Gd1 S2 Tl1 [R-3m, no. 166], T = 300 K / r2SCAN+rVV10 / frequency at which the normalised accumulated lattice thermal conductivity reaches 50% 62 cm-1 / frequency at which the normalised accumulated lattice thermal conductivity reaches 90% 127 cm-1
Fe3(PO4)2(OH)2 [P21/c], at 600 K / r2SCAN+U / frequency at which the normalised accumulated lattice thermal conductivity reaches 50% 74 cm-1 / frequency at which the normalised accumulated lattice thermal conductivity reaches 90% 230 cm-1
Ca3 O7 Si2 [P2$_1$/c, no. 14], T = 300 K / r²SCAN / frequency at which the normalised accumulated lattice thermal conductivity reaches 50% 55 cm-1 / frequency at which the normalised accumulated lattice thermal conductivity reaches 90% 247 cm-1
Bi2 Hf1 Mg1 O6 [P2$_1$/c, no. 14], T = 300 K / r²SCAN / frequency at which the normalised accumulated lattice thermal conductivity reaches 50% 41 cm-1 / frequency at which the normalised accumulated lattice thermal conductivity reaches 90% 220 cm-1
NbS$_3$-I [P-1, no. 2], T = 600 K / r2SCAN+rVV10 / frequency at which the normalised accumulated lattice thermal conductivity reaches 50% 60 cm-1 / frequency at which the normalised accumulated lattice thermal conductivity reaches 90% 141 cm-1
Ge1 O1 [Pca2$_1$, no. 29], T = 600 K / r2SCAN+rVV10 / frequency at which the normalised accumulated lattice thermal conductivity reaches 50% 48 cm-1 / frequency at which the normalised accumulated lattice thermal conductivity reaches 90% 104 cm-1
Cr2 Ga1 O8 Rb1 [C2/m, no. 12], T = 300 K / r²SCAN / frequency at which the normalised accumulated lattice thermal conductivity reaches 50% 75 cm-1 / frequency at which the normalised accumulated lattice thermal conductivity reaches 90% 339 cm-1
Ni2SeS [Cmm2], at 300 K / r²SCAN / frequency at which the normalised accumulated lattice thermal conductivity reaches 50% 38 cm-1 / frequency at which the normalised accumulated lattice thermal conductivity reaches 90% 69 cm-1